Simulation summary

crystal  symmetry  functional  result
CsFeCl4  I41/a, no. 88  r2SCAN+rVV10  volume of the unit cell 791.0 Å³; number of formula units Z 4
FePt2Ni9  Cmmm, no. 65  GGA-PBE  volume of the unit cell 284.5 Å³; number of atoms in the cell 24
YPtP2  I-4m2, no. 119  HSE  volume of the unit cell 147.1 Å³; number of formula units Z 2; volume per atom 18.38 Å³
Y3Sc2GaN6  P2/m, no. 10  MACE-MPA-0+D3(BJ) (machine-learned potential)  volume of the unit cell (Z = 1) 154.3 Å³
KBe2F5  I41  r2SCAN+rVV10  volume of the unit cell (Z = 4) 489.9 Å³
HfS2  P63mc  r2SCAN+D3(BJ)-ATM  volume of the unit cell (6 atoms) 136.9 Å³; volume per atom 22.82 Å³
BaSrMgWO6  F-43m, no. 216  r²SCAN  volume of the unit cell (40 atoms) 516.3 Å³
PdAuAgIn  F-43m  DFT-LDA  volume of the unit cell 264.7 Å³; number of formula units Z 4
MnSbSe4  C2/m  r2SCAN+rVV10  volume of the unit cell (Z = 2) 287.0 Å³; volume per atom 23.92 Å³
Li4PtN2  Immm, no. 71  r²SCAN  volume of the unit cell 182.1 Å³; number of formula units Z 2
CrSi2-type TaGe2  -  r²SCAN  volume of the unit cell (9 atoms) 144.3 Å³; volume per atom 16.03 Å³
wurtzite MgTe  P63mc, no. 186  GGA-PBE  volume of the unit cell 140.4 Å³; number of atoms in the cell 4
CoNiZn2  P4/mmm, no. 123  r²SCAN  volume of the unit cell 45.74 Å³; number of formula units Z 1
UPt2Si2  I4/mmm, no. 139  MACE-MPA-0 (machine-learned potential)  volume of the unit cell 171.4 Å³; number of atoms in the cell 10
ZrGe2C3  Imm2, no. 44  PBE0-1/3  volume of the unit cell (Z = 2) 159.2 Å³
PdNi3  Pmmm, no. 47  GGA-PBEsol  volume of the unit cell 46.16 Å³; number of formula units Z 1